Computed values

ThCl$_4$ (thorium tetrachloride) (space group I4$_1$/a), hole transport / r²SCAN with spin–orbit coupling / largest ratio of power factor to scattering time at room temperature: 4.7 ×10¹⁰ W/(m K² s) / largest ratio of power factor to scattering time at 600 K: 12 ×10¹⁰ W/(m K² s) / largest ratio of power factor to scattering time at 900 K: 20 ×10¹⁰ W/(m K² s)
BaH$_2$ (barium hydride) (space group Pnma), negative charge carriers (e⁻) / HSE06 with spin–orbit coupling / largest ratio of power factor to scattering time at room temperature: 13 ×10¹⁰ W/(m K² s) / largest ratio of power factor to scattering time at 600 K: 36 ×10¹⁰ W/(m K² s) / largest ratio of power factor to scattering time at 900 K: 60 ×10¹⁰ W/(m K² s)
Mg$_3$HgS$_4$ (space group Pmn2$_1$), hole transport / r²SCAN with spin–orbit coupling / largest ratio of power factor to scattering time at room temperature: 14 ×10¹⁰ W/(m K² s) / largest ratio of power factor to scattering time at 600 K: 31 ×10¹⁰ W/(m K² s) / largest ratio of power factor to scattering time at 900 K: 39 ×10¹⁰ W/(m K² s)
CaZn$_2$Sb$_2$ (space group P$\bar{3}$m1), hole transport / HSE06 with spin–orbit coupling / largest ratio of power factor to scattering time at room temperature: 3.9 ×10¹⁰ W/(m K² s) / largest ratio of power factor to scattering time at 600 K: 10 ×10¹⁰ W/(m K² s) / largest ratio of power factor to scattering time at 900 K: 18 ×10¹⁰ W/(m K² s)
Cu$_2$ZnGeTe$_2$S$_2$ (space group C2), negative charge carriers (e⁻) / HSE06 with spin–orbit coupling / largest ratio of power factor to scattering time at room temperature: 5.6 ×10¹⁰ W/(m K² s) / largest ratio of power factor to scattering time at 600 K: 15 ×10¹⁰ W/(m K² s) / largest ratio of power factor to scattering time at 900 K: 26 ×10¹⁰ W/(m K² s)
Ba$_3$P$_4$ (space group Fdd2), hole transport / r²SCAN with spin–orbit coupling (remark: The undoped crystal's own electrons and holes change the coefficient by 10 μV/K or more up to 10¹⁸ per cm³ at 600 K and up to 10¹⁹ at 900 K, and the second set's often at heavier doping and lower temperature too. Those values, of which some even have their sign reversed, hang on the gap, and on giving electrons and holes the same relaxation time. r2SCAN usually makes a gap too narrow. HSE06 gives these bands a gap of 1.09 eV) / (PF/τ)_max (300 K, abs(S) ≥ 100 μV/K): 3.7 ×10¹⁰ W/(m K² s)
TbRhSi$_3$ (space group I4mm), hole transport / HSE06 hybrid DFT / largest ratio of power factor to scattering time at room temperature: 0.13 ×10¹⁰ W/(m K² s) / largest ratio of power factor to scattering time at 600 K: 0.50 ×10¹⁰ W/(m K² s) / largest ratio of power factor to scattering time at 900 K: 0.71 ×10¹⁰ W/(m K² s)
ZnAuF5 (space group P-1), holes / HSE06 with spin–orbit coupling / largest ratio of power factor to scattering time at room temperature: 16 ×10¹⁰ W/(m K² s) / largest ratio of power factor to scattering time at 600 K: 30 ×10¹⁰ W/(m K² s) / largest ratio of power factor to scattering time at 900 K: 35 ×10¹⁰ W/(m K² s)
Sr$_2$SnBiP (space group P2$_1$/m), hole transport / r²SCAN with spin–orbit coupling (remark: The undoped crystal's own electrons and holes change the coefficient by 10 μV/K or more up to 10¹⁹ per cm³ at 600 K and up to 10²⁰ at 900 K, and the second set's often at heavier doping and lower temperature too. Those values, of which some even have their sign reversed, hang on the gap, and on giving electrons and holes the same relaxation time. r2SCAN usually makes a gap too narrow. HSE06 gives these bands a gap of 0.40 eV) / largest ratio of power factor to scattering time at room temperature: 4.9 ×10¹⁰ W/(m K² s) / largest ratio of power factor to scattering time at 600 K: 12 ×10¹⁰ W/(m K² s) / largest ratio of power factor to scattering time at 900 K: 18 ×10¹⁰ W/(m K² s)
Ba$_2$Sr(BO$_3$)$_2$ (space group C2/m), hole transport / r²SCAN with spin–orbit coupling / largest ratio of power factor to scattering time at room temperature: 11 ×10¹⁰ W/(m K² s) / largest ratio of power factor to scattering time at 600 K: 21 ×10¹⁰ W/(m K² s) / largest ratio of power factor to scattering time at 900 K: 22 ×10¹⁰ W/(m K² s)
CdBeTe2 (space group Pmn21), holes / HSE06 with spin–orbit coupling / largest ratio of power factor to scattering time at room temperature: 4.6 ×10¹⁰ W/(m K² s) / largest ratio of power factor to scattering time at 600 K: 14 ×10¹⁰ W/(m K² s) / largest ratio of power factor to scattering time at 900 K: 24 ×10¹⁰ W/(m K² s)
MgHgSi2As4 (space group I-4), electrons / r²SCAN with spin–orbit coupling / largest ratio of power factor to scattering time at room temperature: 4.2 ×10¹⁰ W/(m K² s) / largest ratio of power factor to scattering time at 600 K: 15 ×10¹⁰ W/(m K² s) / largest ratio of power factor to scattering time at 900 K: 34 ×10¹⁰ W/(m K² s)
Te$_4$O$_9$ (space group R$\bar{3}$), hole transport / r²SCAN with spin–orbit coupling / largest ratio of power factor to scattering time at room temperature: 18 ×10¹⁰ W/(m K² s) / largest ratio of power factor to scattering time at 600 K: 26 ×10¹⁰ W/(m K² s) / largest ratio of power factor to scattering time at 900 K: 26 ×10¹⁰ W/(m K² s)
InAl(BO$_3$)$_2$ (space group R$\bar{3}$), hole transport / r²SCAN with spin–orbit coupling / largest ratio of power factor to scattering time at room temperature: 33 ×10¹⁰ W/(m K² s) / largest ratio of power factor to scattering time at 600 K: 51 ×10¹⁰ W/(m K² s) / largest ratio of power factor to scattering time at 900 K: 55 ×10¹⁰ W/(m K² s)
Sr$_4$Ta$_2$O$_9$ (space group P6$_3$/m), hole transport / HSE06 with spin–orbit coupling (remark: The holes are so heavy that they may hop rather than move in bands, which the calculation assumes) / largest ratio of power factor to scattering time at room temperature: 9.9 ×10¹⁰ W/(m K² s) / largest ratio of power factor to scattering time at 600 K: 9.4 ×10¹⁰ W/(m K² s) / largest ratio of power factor to scattering time at 900 K: 9.0 ×10¹⁰ W/(m K² s)
monoclinic MgB$_{12}$C$_2$, hole transport / HSE06 with spin–orbit coupling / largest ratio of power factor to scattering time at room temperature: 19 ×10¹⁰ W/(m K² s) / largest ratio of power factor to scattering time at 600 K: 51 ×10¹⁰ W/(m K² s) / largest ratio of power factor to scattering time at 900 K: 72 ×10¹⁰ W/(m K² s)
Ag$_2$CdSiS$_4$ (space group I$\bar{4}$2m), negative charge carriers (e⁻) / HSE06 with spin–orbit coupling / largest ratio of power factor to scattering time at room temperature: 1.9 ×10¹⁰ W/(m K² s) / largest ratio of power factor to scattering time at 600 K: 5.3 ×10¹⁰ W/(m K² s) / largest ratio of power factor to scattering time at 900 K: 9.5 ×10¹⁰ W/(m K² s)
ZrRu3C (space group Pm-3m), holes / r²SCAN with spin–orbit coupling (remark: The undoped crystal's own electrons and holes change the coefficient by 10 μV/K or more up to 10²¹ per cm³ at 300 K, up to 10²¹ at 600 K and up to 10²¹ at 900 K, and the second set's often at heavier doping and lower temperature too. Those values hang on the overlap, and on giving electrons and holes the same relaxation time. r2SCAN can close a real gap. HSE06 gives these bands no gap) / largest ratio of power factor to scattering time at room temperature: 0.0069 ×10¹⁰ W/(m K² s) / largest ratio of power factor to scattering time at 600 K: 0.035 ×10¹⁰ W/(m K² s) / largest ratio of power factor to scattering time at 900 K: 0.13 ×10¹⁰ W/(m K² s)
MgIn$_2$Se$_2$S$_2$ (space group R$\bar{3}$m), hole transport / HSE06 with spin–orbit coupling / largest ratio of power factor to scattering time at room temperature: 14 ×10¹⁰ W/(m K² s) / largest ratio of power factor to scattering time at 600 K: 31 ×10¹⁰ W/(m K² s) / largest ratio of power factor to scattering time at 900 K: 45 ×10¹⁰ W/(m K² s)
NaAuF$_4$ (sodium tetrafluoroaurate) (space group I4/mcm), hole transport / r²SCAN with spin–orbit coupling / largest ratio of power factor to scattering time at room temperature: 21 ×10¹⁰ W/(m K² s) / largest ratio of power factor to scattering time at 600 K: 30 ×10¹⁰ W/(m K² s) / largest ratio of power factor to scattering time at 900 K: 30 ×10¹⁰ W/(m K² s)
La$_2$O$_2$(CN$_2$) (lanthanum dioxymonocyanamide) (space group P$\bar{3}$m1), negative charge carriers (e⁻) / r²SCAN with spin–orbit coupling / largest ratio of power factor to scattering time at room temperature: 12 ×10¹⁰ W/(m K² s) / largest ratio of power factor to scattering time at 600 K: 21 ×10¹⁰ W/(m K² s) / largest ratio of power factor to scattering time at 900 K: 25 ×10¹⁰ W/(m K² s)
CdZnTeSe (space group R3m), hole transport / HSE06 with spin–orbit coupling / largest ratio of power factor to scattering time at room temperature: 4.7 ×10¹⁰ W/(m K² s) / largest ratio of power factor to scattering time at 600 K: 15 ×10¹⁰ W/(m K² s) / largest ratio of power factor to scattering time at 900 K: 26 ×10¹⁰ W/(m K² s)
CaHf(PO$_4$)$_2$ (space group C2/m), hole transport / HSE06 with spin–orbit coupling / largest ratio of power factor to scattering time at room temperature: 17 ×10¹⁰ W/(m K² s) / largest ratio of power factor to scattering time at 600 K: 23 ×10¹⁰ W/(m K² s) / largest ratio of power factor to scattering time at 900 K: 26 ×10¹⁰ W/(m K² s)
Ti$_2$Ni$_2$AlSb (space group I$\bar{4}$2d), hole transport / HSE06 with spin–orbit coupling / largest ratio of power factor to scattering time at room temperature: 32 ×10¹⁰ W/(m K² s) / largest ratio of power factor to scattering time at 600 K: 49 ×10¹⁰ W/(m K² s) / largest ratio of power factor to scattering time at 900 K: 50 ×10¹⁰ W/(m K² s)
InSiTe (space group R-3m), holes / r²SCAN with spin–orbit coupling (remark: The undoped crystal's own electrons and holes change the coefficient by 10 μV/K or more up to 10¹⁸ per cm³ at 600 K and up to 10¹⁹ at 900 K, and the second set's often at heavier doping and lower temperature too. Those values, of which some even have their sign reversed, hang on the gap, and on giving electrons and holes the same relaxation time. r2SCAN usually makes a gap too narrow. HSE06 gives these bands a gap of 0.78 eV) / largest ratio of power factor to scattering time at room temperature: 3.8 ×10¹⁰ W/(m K² s) / largest ratio of power factor to scattering time at 600 K: 9.7 ×10¹⁰ W/(m K² s) / largest ratio of power factor to scattering time at 900 K: 17 ×10¹⁰ W/(m K² s)
BaAgScS$_3$ (space group P2$_1$/m), hole transport / r²SCAN with spin–orbit coupling (remark: The undoped crystal's own electrons and holes change the coefficient by 10 μV/K or more up to 10¹⁸ per cm³ at 900 K, and the second set's often at heavier doping and lower temperature too. Those values hang on the gap, and on giving electrons and holes the same relaxation time. r2SCAN usually makes a gap too narrow. HSE06 gives these bands a gap of 1.66 eV) / largest ratio of power factor to scattering time at room temperature: 6.0 ×10¹⁰ W/(m K² s) / largest ratio of power factor to scattering time at 600 K: 13 ×10¹⁰ W/(m K² s) / largest ratio of power factor to scattering time at 900 K: 17 ×10¹⁰ W/(m K² s)
MgZnS$_2$ (space group Cm), negative charge carriers (e⁻) / HSE06 with spin–orbit coupling / largest ratio of power factor to scattering time at room temperature: 2.0 ×10¹⁰ W/(m K² s) / largest ratio of power factor to scattering time at 600 K: 5.5 ×10¹⁰ W/(m K² s) / largest ratio of power factor to scattering time at 900 K: 9.9 ×10¹⁰ W/(m K² s)
SiSe2 (space group I4/mcm), electrons / r²SCAN with spin–orbit coupling / (PF/τ)_max (300 K, abs(S) ≥ 100 μV/K): 3.2 ×10¹⁰ W/(m K² s) / (PF/τ)_max (600 K, abs(S) ≥ 100 μV/K): 37 ×10¹⁰ W/(m K² s)
zavaritskite (bismuth oxyfluoride), negative charge carriers (e⁻) / r²SCAN with spin–orbit coupling / largest ratio of power factor to scattering time at room temperature: 3.5 ×10¹⁰ W/(m K² s) / largest ratio of power factor to scattering time at 600 K: 9.2 ×10¹⁰ W/(m K² s) / largest ratio of power factor to scattering time at 900 K: 18 ×10¹⁰ W/(m K² s)
Hf(SeO3)2 (space group P21/c), electrons / HSE06 with spin–orbit coupling / (PF/τ)_max (300 K, abs(S) ≥ 100 μV/K): 8.2 ×10¹⁰ W/(m K² s)
Ga$_2$SbP (space group I$\bar{4}$2d), hole transport / r²SCAN with spin–orbit coupling (remark: The undoped crystal's own electrons and holes change the coefficient by 10 μV/K or more up to 10¹⁸ per cm³ at 900 K, and the second set's often at heavier doping and lower temperature too. Those values hang on the gap, and on giving electrons and holes the same relaxation time. r2SCAN usually makes a gap too narrow. HSE06 gives these bands a gap of 1.53 eV) / largest ratio of power factor to scattering time at room temperature: 7.1 ×10¹⁰ W/(m K² s) / largest ratio of power factor to scattering time at 600 K: 27 ×10¹⁰ W/(m K² s) / largest ratio of power factor to scattering time at 900 K: 54 ×10¹⁰ W/(m K² s)
TmP$_5$ (thulium pentaphosphide) (space group P2$_1$/m), negative charge carriers (e⁻) / HSE06 hybrid DFT / largest ratio of power factor to scattering time at room temperature: 4.1 ×10¹⁰ W/(m K² s) / largest ratio of power factor to scattering time at 600 K: 11 ×10¹⁰ W/(m K² s) / largest ratio of power factor to scattering time at 900 K: 21 ×10¹⁰ W/(m K² s)